Calculated properties

crystal	space group	functional	remark	result
monoclinic LaBi6SbS12	P21/m, #11	optB88-vdW	-	conventional cell volume (40 atoms) 1017 Å³
triclinic Mn2GeTaSe6	P-1, #2	r²SCAN+rVV10	-	conventional cell volume 1364 Å³; number of atoms in the cell 60
YRh2Pd3	Cmmm	r2SCAN	-	conventional cell volume 206.4 Å³; number of formula units Z 2
rhombohedral Ag5In	R32, #155	r2SCAN	-	conventional cell volume (hexagonal axes, 18 atoms) 323.0 Å³
tetragonal BaAc2PdO5	P4/mbm, #127	r2SCAN	-	conventional cell volume 302.8 Å³; number of formula units Z 2
YAl2Ge2	P-3m1	PET-OMat-S (machine-learned potential)	-	conventional cell volume 105.5 Å³; number of formula units Z 1; volume per atom 21.10 Å³
orthorhombic NaRa3SbO6	Cmcm, #63	r2SCAN	-	conventional cell volume 814.4 Å³; number of atoms in the cell 44
trigonal MgZn3S4	P3m1, #156	PBEsol	-	conventional cell volume 160.2 Å³; number of formula units Z 1
InAsO4	I41/a	LDA	-	conventional cell volume (Z = 4) 256.3 Å³
tetragonal Ti3CuAu2	P4/nmm, #129	r2SCAN	-	conventional cell volume 191.9 Å³; number of formula units Z 2
orthorhombic NaLiTe	Pnma, #62	PET-MAD-S 1.6 (machine-learned potential)	-	conventional cell volume 293.2 Å³; number of formula units Z 4
tetragonal ScGaAl2N4	P-42m, #111	PBEsol	-	conventional cell volume 92.87 Å³; number of atoms in the cell 8; volume per atom 11.61 Å³
rhombohedral Eu4SeTe3	R-3m, #166	SevenNet-0 (machine-learned potential)	-	conventional cell volume (hexagonal axes) 818.8 Å³; number of formula units Z 3
orthorhombic YScAlN3	Amm2, #38	PET-OMat-S (machine-learned potential)	-	conventional cell volume (Z = 4) 291.6 Å³
tetragonal LiBS2 (lithium metathioborate)	I-42d, #122	MACE-MPA-0 (machine-learned potential)	-	conventional cell volume (16 atoms) 237.8 Å³; volume per atom 14.86 Å³
tetragonal Y3Fe2Au	P4/mmm, #123	HSE06	doubtful	conventional cell volume (6 atoms) 138.3 Å³
tetragonal RbCu2S2	I4/mmm, #139	r2SCAN	-	conventional cell volume 202.9 Å³; number of formula units Z 2
hexagonal Ti4AlSnC2	P-6m2, #187	r2SCAN	-	conventional cell volume (8 atoms) 115.0 Å³
orthorhombic Zr2VN3	Amm2, #38	SevenNet-0 (machine-learned potential)	-	conventional cell volume (Z = 2) 136.9 Å³
Ca4RhPd2	R-3m	r2SCAN	-	conventional cell volume (hexagonal axes) 506.9 Å³; number of formula units Z 3; volume per atom 24.14 Å³
orthorhombic HfZrIr2W2	Imm2, #44	LDA	-	conventional cell volume 201.5 Å³; number of atoms in the cell 12
cubic TiMo3	Fm-3m, #225	r2SCAN	-	conventional cell volume (Z = 4) 248.9 Å³; volume per atom 15.56 Å³
monoclinic RbK3I4	P2/c, #13	r²SCAN+rVV10	-	conventional cell volume 710.6 Å³; number of formula units Z 2
rhombohedral BaPtSn2	R-3m, #166	LDA	-	conventional cell volume (hexagonal axes, 12 atoms) 320.9 Å³
orthorhombic AuFeOS	Cmme, #67	SevenNet-0 (machine-learned potential)	-	conventional cell volume 254.6 Å³; number of atoms in the cell 16; volume per atom 15.91 Å³
monoclinic NaV2O4	C2/c, #15	PBEsol	-	conventional cell volume 313.3 Å³; number of formula units Z 4
PbSn4S5	I4	MACE-MPA-0 (machine-learned potential)	-	conventional cell volume (Z = 2) 515.8 Å³; volume per atom 25.79 Å³
tetragonal Pd2SeS	P42, #77	PET-MAD-S 1.6 (machine-learned potential)	-	conventional cell volume 298.2 Å³; number of formula units Z 4
hexagonal Zn2PH	P-6m2, #187	PBEsol	-	conventional cell volume 62.83 Å³; number of atoms in the cell 4; volume per atom 15.71 Å³
monoclinic HfSnTe2S2	P2/m, #10	PBE+D3(BJ)	-	conventional cell volume 161.6 Å³; number of formula units Z 1; volume per atom 26.93 Å³
orthorhombic Ta2Ti3NbMo10	Amm2, #38	r2SCAN	-	conventional cell volume 512.4 Å³; number of formula units Z 2
tetragonal Ba4Hf3Se10	I4/mmm, #139	r²SCAN+D3(BJ)	-	conventional cell volume 990.8 Å³; number of formula units Z 2